Simulation summary

When YB7O12 in P-3 is calculated with r²SCAN, the ε_inf is 2.57, the min. optical phonon freq. (Γ point) is 23 cm^-1 and the highest optical phonon frequency for q → 0 including the nonanalytic term is 1588 cm^-1.
When tolovkite (IrSbS) in P2₁3, no. 198 is calculated with r²SCAN, the ε_inf is 14.59, the min. optical phonon freq. (Γ point) is 110 cm^-1, the highest optical phonon frequency for q → 0 including the nonanalytic term is 357 cm^-1 and the inverse effective dielectric constant (1/ε∞ − 1/ε_0) is 0.0155.
When tetragonal TlReO₄ is calculated with r²SCAN, the ε_inf is 3.56, the min. optical phonon freq. (Γ point) is 39 cm^-1 and the highest optical phonon frequency for q → 0 including the nonanalytic term is 987 cm^-1.
We ran r²SCAN on VTcO₆ in P1, no. 1 and found that its ε_inf is 7.21, its frequency of the lowest-lying optical mode is 152 cm^-1, its highest optical phonon frequency for q → 0 including the nonanalytic term is 1060 cm^-1, its highest principal index of refraction is 3.08 and its maximum principal value of the vanadium Born effective charge tensor is 9.19 e.
We ran r²SCAN on PbBi2Po2S2 in R-3m and found that its ε_inf is 20.37.
We ran r²SCAN on KSc(SO₄)₂ in P-3, no. 147 and found that its ε_inf is 2.64.
When Na2LiPO4 in I-4 is calculated with r²SCAN, the ε_inf is 2.34.
When BeB2S4 in Pna21 is calculated with r²SCAN, the ε_inf is 6.02, the min. optical phonon freq. (Γ point) is 120 cm^-1, the highest optical phonon frequency for q → 0 including the nonanalytic term is 791 cm^-1 and the average polar-mode frequency ⟨ω⟩ is 557 cm^-1.